Simulation summary

MgO [Fm-3m], Mn on Mg's site by hybrid DFT (HSE06) -> (+2/+1) CTL above the VBM 1.56 eV, (+2/+1) CTL below the CBM 4.98 eV, (+1/0) CTL above the VBM 2.57 eV, donor ionization energy (+1/0) 3.97 eV
Ca2Ge7O16 [P-4b2], V on Ge's site, site 4g at 0.37 0.87 0 by r2SCAN with HSE06 band edges -> (+1/0) CTL above the VBM 2.33 eV, donor ionization energy (+1/0) 2.73 eV, acceptor ionization energy (0/−1) 3.85 eV, (0/−1) CTL below the CBM 1.20 eV
alpha-quartz SiO2 [P3221], N on O's site next to N on O's site by PBE0 (remark: the host may rearrange around N_O–N_O(0); N_O–N_O(0) may not be converged) -> binding energy of the complex (isolated defects minus complex) for N$_{O}^{0}$ + N$_{O}^{0}$ -> (N$_{O}$–N$_{O}$)$^{0}$ 1.14 eV
hcp Mg [P63/mmc] by Meep, on r2SCAN -> wire-grid PER at 365 nm 20.5 dB, TM transmittance of the wire-grid polarizer at 365 nm 85 %
Hf2Pt2SnGe [Pmn21] by r2SCAN+rVV10 -> mean atomic volume 18.0 Å³/atom
Na2BaBeI6 [Cmc21] by DFT (r2SCAN) -> density 3.99 g/cm3, formation energy with respect to competing phases 44 meV per atom, atomisation energy per atom 2.93 eV per atom
AsLa$_2$Rh$_3$ [R$\bar{3}$m, #166] by DFT (r2SCAN) -> interband contribution to ε$_2$ at 3 eV 15, interband contribution to ε$_2$ at 5 eV 9.4
FeGaO$_6$Zn$_3$ [R3m, #160] by DFT-PBEsol -> calculated band gap 0.00 eV
C$_{20}$H$_{22}$Cl$_2$CuN$_2$O$_2$ [P$\bar{1}$, #2] by r2SCAN+rVV10 -> calculated direct gap E$_g$^dir 1.65 eV
Bi$_3$Br$_4$S$_4$Sb [P1, #1] by SevenNet-0+D3(BJ) (machine-learned potential) -> lowest optical-branch frequency at the BZ center (negative for an imaginary mode) 30.53 cm⁻¹
Ba2Pd2Zn15 [R-3m] by DFT (r2SCAN) -> Pd NQCC (absolute value) 23.1 MHz, highest NQR transition frequency for Pd 6.93 MHz
B$_4$Ru$_4$Sc [I4$_1$/acd, #142], Ru(3d) photoemission peak, reference: ruthenium, in space group 194 by DFT (r2SCAN) -> core-electron binding energy (CEBE) measured from the Fermi level 279.50 eV, ΔBE -0.50 eV, initial-state component of the XPS chemical shift -0.69 eV, screening contribution to ΔE$_B$ 0.18 eV
Br$_3$Ir [C2/m, #12], Mössbauer hyperfine parameters of 193Ir by r2SCAN+rVV10 -> chemical isomer shift of Ir relative to iridium metal -1.68 mm/s
β-copper(I) tetrachloroaluminate by r2SCAN+rVV10 -> E$_{form}$ -1.44 eV per atom
KRbS [Pnma, #62], K$_{i}$ defect, under the most favorable growth conditions for the defect by r2SCAN+rVV10 with HSE06 band edges -> defect formation energy ΔH$_D$,q (q = +1, E$_F$ = E$_V$) -1.31 eV, defect formation energy ΔH$_D$,q (q = 0, E$_F$ = E$_V$) 2.02 eV
Mn$_3$S$_8$Zr$_3$ [R$\bar{3}$m, #166] by DFT (r2SCAN) -> ⟨V$_{Bader}$⟩(Mn) 13.2 Å³, ⟨V$_{Bader}$⟩(Zr) 13.1 Å³, ⟨V$_{Bader}$⟩(S) 27.0 Å³